First-principles data

CaPt(CN)2 [Amm2], compare: mixture / DFT-PBEsol / PBEsol equilibrium volume: 17.82 Å^3/atom / energy of formation ΔE_f (GGA-PBEsol): -0.309 eV per atom